Simulation summary

tetragonal ScGaAl2 [P4/mmm]
functional: r2SCAN meta-GGA
L* value: 84
CIELAB a* (+ red, − green): -3
yellowness (b*): -2
chroma C*: 3

orthorhombic CuAl [Pmmn]
functional: r2SCAN meta-GGA
L* value: 86
CIELAB a* (+ red, − green): 0.00
yellowness (b*): -2
chroma C*: 2

Ag3Zn4Ga [P4/mmm]
functional: r2SCAN meta-GGA
L* value: 94
CIELAB a* (+ red, − green): -1
yellowness (b*): 3
chroma C*: 3

orthorhombic CaPtCd [Pnma]
functional: r2SCAN meta-GGA
L* value: 78
CIELAB a* (+ red, − green): 2
yellowness (b*): 2
chroma C*: 2

SrTiTaIr2 [I-4m2]
functional: r2SCAN meta-GGA
L* value: 71
CIELAB a* (+ red, − green): 2
yellowness (b*): -1
chroma C*: 2

monoclinic Pd3Au2Al2 [C2/m]
functional: r2SCAN meta-GGA
L* value: 79
CIELAB a* (+ red, − green): 3
yellowness (b*): 8
chroma C*: 8

La3RhAg2In3 [P-62m]
functional: r2SCAN meta-GGA
L* value: 78
CIELAB a* (+ red, − green): -1
yellowness (b*): 4
chroma C*: 5

tetragonal IrCu8 [I4/mmm]
functional: r2SCAN meta-GGA
L* value: 84
CIELAB a* (+ red, − green): 0.00
yellowness (b*): 4
chroma C*: 4

hexagonal Mg2Ir12P7 [P-6]
functional: r2SCAN meta-GGA
L* value: 74
CIELAB a* (+ red, − green): 2
yellowness (b*): -1
chroma C*: 3

tetragonal PtAg4Zn5 [P4/mmm]
functional: r2SCAN meta-GGA
L* value: 85
CIELAB a* (+ red, − green): 3
yellowness (b*): 7
chroma C*: 7

BaRhIn [P213]
functional: r2SCAN meta-GGA
L* value: 77
CIELAB a* (+ red, − green): -1
yellowness (b*): 7
chroma C*: 7

tetragonal Zr2Ru5GeB2 [P4/mbm]
functional: r2SCAN meta-GGA
L* value: 75
CIELAB a* (+ red, − green): 0.00
yellowness (b*): -1
chroma C*: 1

orthorhombic MgPtGa2 [Cmcm]
functional: r2SCAN meta-GGA
L* value: 81
CIELAB a* (+ red, − green): 4
yellowness (b*): 8
chroma C*: 9

Pd4CuAl [C2/m]
functional: r2SCAN meta-GGA
L* value: 82
CIELAB a* (+ red, − green): 0.00
yellowness (b*): 7
chroma C*: 7

tetragonal Zr4RuRh3 [P4/mmm]
functional: r2SCAN meta-GGA
L* value: 71
CIELAB a* (+ red, − green): 7
yellowness (b*): 3
chroma C*: 8

orthorhombic LaCu2Sb2 [Cmcm]
functional: r2SCAN meta-GGA
L* value: 74
CIELAB a* (+ red, − green): 1
yellowness (b*): 0.00
chroma C*: 1

Sr3Cu4Ga4 [I-43m]
functional: r2SCAN meta-GGA
L* value: 83
CIELAB a* (+ red, − green): -7
yellowness (b*): 4
chroma C*: 8

orthorhombic SrIr6In6 [Immm]
functional: r2SCAN meta-GGA
L* value: 80
CIELAB a* (+ red, − green): -2
yellowness (b*): 7
chroma C*: 7

tetragonal SrPd2P2 [P4/mmm]
functional: r2SCAN meta-GGA
L* value: 71
CIELAB a* (+ red, − green): -5
yellowness (b*): 7
chroma C*: 9

La6RhIr [P-31c]
functional: r2SCAN meta-GGA
L* value: 78
CIELAB a* (+ red, − green): 1
yellowness (b*): 6
chroma C*: 6

tetragonal Sr2Pd3AuZn4 [P-4m2]
functional: r2SCAN meta-GGA
L* value: 86
CIELAB a* (+ red, − green): -2
yellowness (b*): 10
chroma C*: 10

monoclinic Ca2Au2GaAl3 [Cm]
functional: r2SCAN meta-GGA
L* value: 78
CIELAB a* (+ red, − green): 3
yellowness (b*): -3
chroma C*: 4

La2ZnGe3 [Pmm2]
functional: r2SCAN meta-GGA
L* value: 75
CIELAB a* (+ red, − green): 2
yellowness (b*): 5
chroma C*: 6

YScAu4Ga2 [R-3m]
functional: r2SCAN meta-GGA
L* value: 84
CIELAB a* (+ red, − green): 2
yellowness (b*): 12
chroma C*: 12